Simulation summary

Crystal	Space group	System	Method	Remark	Result
monoclinic Nb₂SeI₅	Cc, monoclinic	-	r²SCAN+rVV10	-	calculated band gap Eg 0.43 eV
tetragonal GaAlSb₂ (gallium aluminum antimonide)	P4̄m2, tetragonal	-	PBEsol+D3(BJ)	-	hole conductivity effective mass (directional harmonic mean) 0.113 m₀
FeSi-type PdGa	-	-	phonons alone in r²SCAN, at 300 K	-	electron MFP at 300 K from r²SCAN 12.0 nm
Ga2SiAs2	Imm2	-	HSE06	-	calculated minimum direct energy gap 1.66 eV
double perovskite Sr₂InTaO₆	-	-	r2SCAN	-	ρ_calc 7.01 g/cm³; energy above the convex hull of competing phases -43 meV atom⁻¹; cohesive energy Ec 6.08 eV per atom
tetragonal Pt₅InSi (platinum indium silicide)	P4/mmm, tetragonal	-	r²SCAN with the coupling to phonons	-	Sommerfeld constant γ from r2SCAN 9.49 mJ/(mol K²)
rhombohedral Hg₃In₂Se₆ (mercury indium selenide)	R3, rhombohedral	-	HSE06	-	calculated minimum direct energy gap 0.95 eV; bandgap calculated with spin–orbit coupling (SOC) 0.81 eV
cubic CsMgI₃ (cesium magnesium iodide)	Pm3̄m, cubic	-	rev-vdW-DF2	-	mean atomic volume 39.6 A^3/atom
trigonal Bi₂C₄₀(CO₃)₃	P321, trigonal	-	r²SCAN+rVV10	-	elastic shear modulus 85 GPa; E-modulus 207 GPa
C15 MgZn₂	-	-	r2SCAN	-	net magnetization 0.00 μ_B/atom
trigonal AuBSe₂	P3m1, trigonal	under biaxial strain of -3% in the (0001) plane	PBE+D3(BJ)	-	mean atomic volume 18.0 A^3/atom
Na2(NO3)Br	Pnma	-	r²SCAN+rVV10	-	mean atomic volume 16.1 A^3/atom
tetragonal MgCdO₂ (magnesium cadmium oxide)	P4/mmm, tetragonal	-	LDA	-	θD^el 512.8 K
wurtzite beryllium telluride	-	-	PET-OMat-S (machine-learned potential)	-	mean atomic volume 22.7 A^3/atom
trigonal SrBi₂O₆ (strontium bismuth oxide)	P3̄1m, trigonal	-	r2SCAN	-	ρ_calc 6.92 g/cm³; energy above the convex hull of competing phases 21 meV atom⁻¹; cohesive energy Ec 4.09 eV per atom
MgGeI₄	-	2D sheet	PET-OMat-S (machine-learned potential)	-	min. optical phonon freq. at Γ (imag. as negative) 48.30 cm⁻¹
Rb4YCr2F12	I41md	-	r²SCAN+U	-	maximum local magnetic moment 3.10 μB; magnetic polarization J 0.00 T; ferromagnetic stabilization energy relative to the lowest competing magnetic order -5 meV per magnetic atom
tetragonal TiPO₄ (titanium(III) phosphate)	I4₁/amd, tetragonal	-	r2SCAN	-	net magnetization 0.17 μ_B/atom
trigonal Sb₅Te₄	P3̄m1, trigonal	-	r²SCAN, for the best-conducting or the mean polarisation	above a zero of ε1 at 0.97 eV that is too damped to count	lowest plasmon energy for the electric field along the most conductive direction or averaged over directions 16.74 eV
trigonal TaHS₂	P3m1, trigonal	-	PBE	-	ρ_calc 6.38 g/cm³; energy above the convex hull of competing phases 82 meV atom⁻¹; cohesive energy Ec 4.84 eV per atom
tetragonal Ni₂FeCl₆ (nickel iron chloride)	P4₂/mnm, tetragonal	-	r²SCAN+U	-	E_f -1.04 eV per atom
monoclinic SbAsTe₂I₂	C2/m, monoclinic	-	r²SCAN+rVV10	-	ρ_calc 5.78 g/cm³; energy above the convex hull of competing phases 5 meV atom⁻¹; cohesive energy Ec 2.49 eV per atom
orthorhombic LiCoMnO₄ (lithium cobalt manganese oxide)	Imma, orthorhombic	-	PBE+U	-	maximum local magnetic moment 2.79 μB; magnetic polarization J 0.00 T; ferromagnetic stabilization energy relative to the lowest competing magnetic order -2 meV per magnetic atom
tetragonal Ba₂HfO₄ (barium hafnium oxide)	I4/mmm, tetragonal	-	PBE	-	mean atomic volume 17.1 A^3/atom